Simulation summary

At the r²SCAN level, WC-type NbN (at 600 K) shows a median free path ℓ of the phonons that carry heat of 150 nm, a median velocity of the phonons responsible for heat conduction of 4.9 km s⁻¹ and a median τ of heat-carrying phonons of 28 ps. At the r²SCAN level, Li₆Eu₂P₅ (lithium europium phosphide) (#139) shows an unscreened free-carrier plasma energy ħω_p of 1.48 eV, a minimum unscreened plasma energy over polarizations of 1.06 eV, a lowest plasmon energy of 15.25 eV, a fraction of incident sunlight absorbed by an opaque specimen of 72 %, a luminous transmittance T_lum for a 10 nm thin film of 58 % and an energy width ΔE of the hyperbolic window of 0.00 eV. According to r²SCAN, intermetallic HfNiIrGa (#216) has a shortest Hf–Ir distance of 2.68 Å, a shortest Hf–Ni distance of 2.68 Å and a shortest Ni–Ga distance of 2.68 Å. At the HSEsol level, the (111) surface of Sc2Rh6B (Fm-3m) (9.1 Å film) shows a WF of 4.47 eV. At the r2SCAN+rVV10 level, a self-trapped electron polaron in ordered GeSe₀.₈₇₅S₀.₁₂₅ (#2) (remark: no self-trapped carrier was found) shows a trapping energy of 0.00 eV. According to r²SCAN, intermetallic ScMgZrRu (#99) has a Sc 3d projected DOS at the Fermi level (states/eV per Sc atom) of 0.39, a Zr 4d projected DOS at the Fermi level (states/eV per Zr atom) of 0.66 and a Ru 4d projected DOS at the Fermi level (states/eV per Ru atom) of 0.27. According to r²SCAN, K2Pd2Ge (Immm) has a volumetric mass density of 4.83 g/cm3, an energy relative to competing phases of 81 meV per atom, a cohesive energy Ec of 2.99 eV per atom and an electronic DOS g(EF) of 0.41 per eV per atom. At the r²SCAN level, Ca₂TiNbN₄ (calcium titanium niobium nitride) (#10) shows a plasma energy ħω_p of 4.11 eV, a root mean square (RMS) electron velocity on the Fermi surface of 5.63 ×10⁵ m/s, a product of electrical resistivity ρ and carrier mean free path λ of 16.8 ×10⁻¹⁶ Ω m², a lowest Drude plasma frequency of 3.75 eV, a highest plasma frequency ωp in any direction of 4.40 eV and a ρ × λ (best axis) of 15.2 ×10⁻¹⁶ Ω m². At the rMS-RPBEl level, intermetallic La₂InSn₃Al₄ (#38) (remark: doubtful) shows an average DOS within approximately ±0.2 eV of the Fermi level of 0.540 states/eV per atom. At the r2SCAN with HSE06 band edges level, Al vacancy in Ag2AlBS4 (I-4) shows a transition level ε(-2/-3) measured from the VBM of 1.80 eV and a transition level ε(-2/-3) measured down from the CBM of 1.43 eV. According to EAM (force field), intermetallic WMo₂ (#2) (+3% biaxial strain in the (010) plane) has a total energy per atom referenced to zero strain of 40.73 meV per atom and a direction-averaged in-plane stress σip (positive for tension) of 13.26 GPa. At the LDA level, MgPbS₂ (magnesium lead sulfide) (#186) shows a lowest optical-branch frequency at the BZ center (negative for an imaginary mode) of 20.98 cm⁻¹. According to HSE06, Mg₂GaAsN₄ (#82) (temperature: 300) has a HSE06 BTE lattice thermal conductivity κL in the best-conducting direction at 300 K of 60.01 W/m-K, a mean phonon thermal conductivity κph at 300 K for isotopically pure material (Boltzmann transport, HSE06) of 58.73 W/m-K, a four-phonon scattering rate normalized to the total rate for heat-carrying phonons at 300 K (BTE at the HSE06 level) of 1.9 %, a phonon mean free path at which the normalized cumulative κL reaches 0.5 (BTE with HSE06, T = 300 K) of 176.9 nm, a HSE06 lattice thermal conductivity in the a direction at 300 K from the phonon BTE of 54.68 W/m-K and a κL along b at 300 K (BTE, HSE06) of 54.68 W/m-K. According to r2SCAN+rVV10 shifted to the HSE06 gap, LiPaBr₄ (lithium protactinium bromide) (#12) has a calculated absorption edge offset above Eg of 0.00 eV, a direct absorption onset at α = 10 μm⁻¹ of 1.87 eV and a maximum theoretical PV efficiency for a 0.5-micrometer-thick absorber (direct absorption only) of 27.9 %. At the r2SCAN shifted to the HSE06 gap level, RbK2CdF5 (Immm) shows a static refractive index n(0) of 1.43, an electronic contribution to the dielectric constant of 2.05, an index of refraction at 589 nm of 1.44, a static electronic birefringence of 0.009, a 589 nm birefringence of 0.010 and a reciprocal dispersive power of 83. According to PBEsol, Li₂Sr₂PAs (#187) has a volume of 22.5 Å3/atom. At the HSE06 level, FrMnAs (francium manganese arsenide) (#129) shows a calculated Eg of 1.23 eV. At the r²SCAN level, CuInHfSe₂S (#63) shows an E above hull of 71 meV per atom, a cohesive energy Ec of 4.44 eV per atom, a volumetric mass density of 6.79 g/cm3 and a formation energy per atom including spin-orbit coupling of -0.991 eV per atom. According to r2SCAN+rVV10 with HSE06 band edges, CaF₂ (111) [Fm-3m] covered by LaB₆ (111) [Pm-3m] (remark: this method failed a lab check: a barrier's change between two metals on one substrate) has an n-SBH of 2.76 eV and a p-SBH of 6.73 eV. At the r²SCAN level, Ir-193 Mossbauer data on intermetallic Rh₃IrAl₄ (#47) shows an Ir IS vs. Ir metal of -0.45 mm/s. At the r²SCAN level, Tb₃Co₁₁B₄ (terbium cobalt boride) (#191) shows a total mag. moment w/o 4f contribution of 10.32 μB per formula unit and a magnetisation excluding the 4f contribution of 0.57 T. At the r2SCAN+rVV10 level, Y₅Ni₂Te₂ (yttrium nickel telluride) (#63) shows an yttrium 4d occupation number per atom of 2.1, an occupied Y 4d band center relative to the Fermi level of -2.09 eV, a nickel 3d occupation number per atom of 8.8, an occupied Ni 3d band center relative to the Fermi level of -2.13 eV, a tellurium 5s occupation number per atom of 1.7 and an occupied Te 5s band center relative to the Fermi level of -12.41 eV. According to r²SCAN, RbNa₂H₃ (rubidium sodium hydride) (#71) has a lowest optical-branch frequency at the BZ center (negative for an imaginary mode) of 76.02 cm⁻¹, a mean electronic dielectric constant ε∞ of 2.761 and a zero-frequency electronic refractive index (directional average) of 1.662. At the r2SCAN + SOC level, valence-band holes in Ag₃PSe₄ (#31) (remark: The undoped crystal's own electrons and holes change the coefficient by 10 μV/K or more up to 10¹⁹ per cm³ at 900 K, and the second set's often at heavier doping and lower temperature too. Those values hang on the gap, and on giving electrons and holes the same relaxation time. r2SCAN usually makes a gap too narrow. HSE06 gives these bands a gap of 1.40 eV) shows a thermopower S with 1e+18 carriers/cm³ at 600 K of 693 uV/K, a thermopower S with 1e+19 carriers/cm³ at 600 K of 497 uV/K, a thermopower S with 1e+20 carriers/cm³ at 600 K of 301 uV/K and a thermopower S with 1e+21 carriers/cm³ at 600 K of 119 uV/K.